DFT results

BLYP predicts that Nb₈Mn₅Fe₃ intermetallic (Pm3̄m, #221) (remark: doubtful: it includes the strain energy of another functional's geometry) has an alloy formation enthalpy from the Pm3̄m parent compounds NbMn and NbFe of 11.00 meV per atom.